Computed values

Q: What does PBEsol give for Al$_4$NAs$_2$Sb (#82) (lattice fixed to that of Ga$_4$NAs$_2$Sb)?
A: The lowest optical phonon at the zone centre (negative if imaginary) is 97.36 cm⁻¹.

Task: estimate the rVV10 result for SnPb$_3$F$_4$Br$_4$ (#8) (-0.8% uniaxial strain parallel to [010]).
Answer: lowest optical phonon at the zone centre (negative if imaginary) 31.13 cm⁻¹

Q: What does PET-OMAD-S (machine-learned potential) give for Sn$_4$Si$_3$C (#156)?
A: The lowest optical phonon at the zone centre (negative if imaginary) is 34.41 cm⁻¹.

Q: What does PBEsol give for NiZnTe (#129)?
A: The lowest optical phonon at the zone centre (negative if imaginary) is 12.70 cm⁻¹.

Q: What does r2SCAN give for Ga$_4$AlAs$_3$Sb$_2$ (#160)?
A: The lowest optical phonon at the zone centre (negative if imaginary) is 39.31 cm⁻¹.

Q: What does r2SCAN give for Sr$_2$Au$_2$NiO$_2$Se$_2$ (#139) (remark: doubtful)?
A: The lowest optical phonon at the zone centre (negative if imaginary) is -63.74 cm⁻¹.

Q: What does PET-OMat-S (machine-learned potential) give for CaIn$_2$SnO$_6$ (#146) (at a pressure of 12 GPa)?
A: The lowest optical phonon at the zone centre (negative if imaginary) is 133.5 cm⁻¹.

Task: estimate the r2SCAN result for Rh$_2$Sn$_3$Pb (#42) (at a pressure of 12 GPa).
Answer: lowest optical phonon at the zone centre (negative if imaginary) 92.34 cm⁻¹

Task: estimate the PBEsol result for Ti2RhPtGa2 (P-6m2) (+1.6% biaxial strain in the (0001) plane).
Answer: lowest optical phonon at the zone centre (negative if imaginary) 49.91 cm⁻¹

Task: estimate the r2SCAN result for LiNbO3-type zinc metatitanate (-4.5% uniaxial strain parallel to [0001]).
Answer: lowest optical phonon at the zone centre (negative if imaginary) 128.0 cm⁻¹, mean electronic relative permittivity 5.689, long-wavelength refractive index (mean over directions) 2.385 and birefringence (extraordinary less ordinary index) -0.177

Q: What does r²SCAN+D3(BJ) give for BSCl (#11)?
A: The lowest optical phonon at the zone centre (negative if imaginary) is 82.81 cm⁻¹.

Q: What does r2SCAN give for In$_4$NAs$_2$Sb (#160)?
A: The lowest optical phonon at the zone centre (negative if imaginary) is 30.30 cm⁻¹.

Task: estimate the PBEsol result for tetragonal ScRhPt₂ intermetallic (P4/mmm, No. 123).
Answer: lowest optical phonon at the zone centre (negative if imaginary) 122.3 cm⁻¹

Task: estimate the PBEsol result for Co$_7$Al (#225) (+1.5% uniaxial strain parallel to [001]).
Answer: lowest optical phonon at the zone centre (negative if imaginary) 90.89 cm⁻¹

Task: estimate the PBEsol result for Ca$_2$HfO$_4$ (#139).
Answer: lowest optical phonon at the zone centre (negative if imaginary) -127.0 cm⁻¹, mean electronic relative permittivity 4.173, long-wavelength refractive index (mean over directions) 2.043 and birefringence (extraordinary less ordinary index) 0.055

Q: What does PBEsol give for In2Ga3P4Sb (R3m) (+0.8% biaxial strain in the (0001) plane)?
A: The lowest optical phonon at the zone centre (negative if imaginary) is 37.35 cm⁻¹.